First-principles data

| Compound | Functional | Remark | Result |
|---|---|---|---|
| hexagonal Cr₂AlC(10-10)/rhombohedral SrCN₂(11-20) | r2SCAN+rVV10 | this method failed a lab check: work of separation | work of separation 0.76 J/m² |
| hexagonal CuScO₂(11-20)/trigonal BaSb₂O₆(10-12) | r2SCAN+rVV10 | - | work of separation 1.46 J/m²; shortest distance across 1.94 Å; interface dipole -0.34 eV |
| orthorhombic Ca₂SiO₄(010)/HfO₂(210) (Pca2₁) | r2SCAN+rVV10 | - | work of separation 2.46 J/m²; shortest distance across 2.02 Å; interface dipole -1.18 eV |
| orthorhombic TlI(010)/trigonal CaZn₂As₂(0001) | r2SCAN+rVV10 | - | work of separation 0.44 J/m²; shortest distance across 2.85 Å; interface dipole -0.53 eV |
| orthorhombic MoO₃(100)/tetragonal CaGeN₂(001), lattice match 2 | r2SCAN+rVV10 | - | work of separation 0.742 J/m²; shortest distance across 2.38 Å; interface dipole 1.95 eV |
| cubic Au(111)/cubic CaO(100) | r2SCAN+rVV10 | this method failed a lab check: work of separation | work of separation 0.786 J/m² |
| Cd(0001) on top of wurtzite-structured ZnO(10−10) | r2SCAN+rVV10 | this method failed a lab check: a work of adhesion's change between two substrates | work of separation 0.960 J/m²; work of adhesion (at most twice the metal's surface energy) 0.919 J/m²; contact angle 0 degrees |
| rhombohedral RbHoS₂(10-14)/tetragonal CuInSe₂(110) | r2SCAN+rVV10 | - | work of separation 0.569 J/m²; shortest distance across 2.29 Å; interface dipole -1.51 eV |
| rhombohedral NaTmS₂(10-14)/cubic GaAs(100) | r2SCAN+rVV10 | - | work of separation 0.840 J/m²; shortest distance across 2.49 Å; interface dipole -1.22 eV |
| cubic Pt(100)/orthorhombic PtGe(101) | r2SCAN+rVV10 | - | work of separation 3.74 J/m²; shortest distance across 2.39 Å; contact potential 0.759 eV |
| orthorhombic Bi₂Al₄O₉(010)/orthorhombic OsSb₂(110) | r2SCAN+rVV10 | - | work of separation 0.417 J/m²; shortest distance across 2.02 Å; interface dipole -1.01 eV |
| orthorhombic Mo₂C(111)/hexagonal Sr(10-10) | r2SCAN+rVV10 | - | work of separation 2.22 J/m²; shortest distance across 2.57 Å; contact potential 1.60 eV |
| trigonal MgBr₂(0001)/cubic GaAs(111)B | r2SCAN+rVV10 | - | work of separation 0.199 J/m²; shortest distance across 2.78 Å; interface dipole -0.827 eV |
| hexagonal Ni₃N(0001)/cubic TaN(100), lattice match 2 | r2SCAN+rVV10 | - | work of separation 3.55 J/m²; shortest distance across 2.42 Å; contact potential 2.34 eV |
| Ni(001) on top of HfO₂(100) (polar orthorhombic hafnia type) | r2SCAN+rVV10 | this method failed a lab check: a work of adhesion's change between two substrates | work of separation 1.78 J/m²; work of adhesion (at most twice the metal's surface energy) 1.78 J/m²; contact angle 113 degrees |
| cubic Ta(110)/tetragonal CdGeAs₂(110) | r2SCAN+rVV10 | this method failed a lab check: work of separation | work of separation 2.97 J/m² |
| I41/amd YSi2(001) on P63/mmc Zr(0001) | r2SCAN+rVV10 | - | work of separation 3.65 J/m²; shortest distance across 2.61 Å; contact potential 0.15 eV |
| orthorhombic Na₂PtO₂(001)/cubic AgI(110) | r2SCAN+rVV10 | - | work of separation 0.48 J/m²; shortest distance across 2.25 Å; interface dipole -1.83 eV |
| W(100) (Im-3m)/orthorhombic AuSn₄(010) | r2SCAN+rVV10 | - | work of separation 3.32 J/m²; shortest distance across 2.74 Å; contact potential 0.0162 eV |
| rhombohedral NiCl₂(0001)/cubic CaF₂(111) | r2SCAN+rVV10 | - | work of separation 0.207 J/m²; shortest distance across 3.13 Å; interface dipole -0.118 eV |
| hexagonal Mg(0001)/orthorhombic BaPd(010) | r2SCAN+rVV10 | - | work of separation 0.734 J/m²; shortest distance across 2.79 Å; contact potential 1.73 eV |
| Ta(110) on NaF(001) (rock salt structure) | r2SCAN+rVV10 | this method failed a lab check: a work of adhesion's change between two substrates | work of separation 0.420 J/m²; work of adhesion (at most twice the metal's surface energy) 0.425 J/m²; contact angle 148 degrees |
| R-3m RbDyO2(0001) on Pn-3m SiC2N4(110) | r2SCAN+rVV10 | - | work of separation 0.21 J/m²; shortest distance across 3.00 Å; interface dipole -4.31 eV |
| Pm-3n Nb3Sn(110) on Pnnm FeP2(010) | r2SCAN+rVV10 | this method failed a lab check: work of separation | work of separation 4.56 J/m² |
| trigonal Zr₅Te₆(10-10)/hexagonal YCuO₂(10-10) | r2SCAN+rVV10 | this method failed a lab check: work of separation | work of separation 1.25 J/m² |
| Fm-3m HfN(100) on I4/mmm SnF4(001) | r2SCAN+rVV10 | this method failed a lab check: work of separation | work of separation 2.72 J/m² |
| tetragonal Sn(110)/rhombohedral Pt₂Te₃(0001), lattice match 2 | r2SCAN+rVV10 | - | work of separation 0.510 J/m²; shortest distance across 3.10 Å; contact potential -0.176 eV |
| tetragonal ZrSiS(001)/tetragonal FePt(100), lattice match 3 | r2SCAN+rVV10 | - | work of separation 1.98 J/m²; shortest distance across 2.31 Å; contact potential 0.100 eV |
| cubic VTc(100)/tetragonal SnF₄(001) | r2SCAN+rVV10 | this method failed a lab check: work of separation | work of separation 3.20 J/m² |
| cubic Pt(111)/cubic BaF₂(111) | r2SCAN+rVV10 | this method failed a lab check: work of separation | work of separation 0.61 J/m² |
| tetragonal ZnSiAs₂(101)/tetragonal ZnGeAs₂(101), lattice match 2 | r2SCAN+rVV10 | - | work of separation 1.78 J/m²; shortest distance across 2.36 Å; interface dipole 0.01 eV |
| hexagonal GaN(11-20)/rhombohedral Ba₃As₂O₈(0001) | r2SCAN+rVV10 | - | work of separation 0.607 J/m²; shortest distance across 2.07 Å; interface dipole 2.85 eV |